r²SCAN run on BaYF5 [No. 15] finished: calculated V(∂E_g^dir/∂V) = -3.35 eV, B = 77.2 GPa
r²SCAN run on In7GeIrO8 [No. 216], (110) face, top layer a half-occupied layer of In4O2, then O finished: energy of filled surface states above the top of the valence band = 0.26 eV, scalar surface stress ½ Tr f (positive if tensile) = -0.1 N/m
r2SCAN+rVV10 and r2SCAN run on GaAl2Sb3 [No. 9] (remark: signs depend on the cell's orientation) finished: piezoelectric polarisation per unit strain, e31 = 0.07 C/m2, piezoelectric polarisation per unit strain, e32 = 0.07 C/m2, piezoelectric polarisation per unit strain, e33 = -0.14 C/m2, piezoelectric polarisation per unit strain, e35 = 0.00 C/m2
r²SCAN run on HfZrSnN [No. 187] finished: basal-plane resistivity due to electron-phonon scattering at room temperature = 15.61 μΩ cm, 300 K lattice-scattering resistivity along c = 53.88 μΩ cm, electron-phonon mass enhancement parameter λ = 0.573, conduction-electron mean free path at room temperature = 6.268 nm
r²SCAN run on LaAu2ZnAl2 [P-3m1], (11-20) surface, 6.6 Å film finished: density of states within about 0.2 eV of the Fermi energy = 0.582 states/eV per atom
a learned potential, at 300 K with vibrations, on a structure that the potential relaxed and DFT didn't run on Ti2NbB4 [No. 44] finished: volume at room temperature from a machine-learned potential including vibrational effects = 9.96 A^3/atom
LDA run on K3CrMo2O6 [No. 12] (remark: not the ground state) finished: density of states within about 0.4 eV of the Fermi energy = 0.260 states/eV per atom, spin polarisation of the electronic states near the Fermi level = 10.31 %, largest on-site spin moment = 2.572 Bohr magnetons
r2SCAN+rVV10 run on hexagonal Pr(0001)/orthorhombic AuSn4(010) junction finished: interfacial work of separation = 2.14 J/m², d_min (film–substrate) = 2.95 Å, contact potential = -1.10 eV
r2SCAN+rVV10 run on Ba2AgO2Cl [R-3m] finished: energy above the convex hull = 21 meV/atom, cohesive energy per atom = 4.72 eV atom⁻¹, density ρ = 4.87 g/cc
r²SCAN run on VMn2Pd9 [No. 123] finished: ρλ figure of merit along the worst transport axis = 20.6 ×10⁻¹⁶ Ω m², current spin polarisation P = 10 %
r²SCAN run on AgBF4 [No. 62] finished: shear modulus = 11.5 GPa, elastic modulus = 31.5 GPa, Poisson's ratio = 0.38, density ρ = 4.58 g/cc, B = 42.3 GPa, elastic anisotropy index Aᵁ = 0.55
r²SCAN run on Sc6Zn5Ge [Cmmm] finished: color coordinate L* = 77, a* value = 1, CIELAB b* = 4, metric chroma C*_ab = 4